Simulation summary

r2SCAN predicts that Mg2Zn2SnPbO8 (space group C2/m) has a mean distance from the Pb site to its 6 nearest neighbours of 2.169 Å.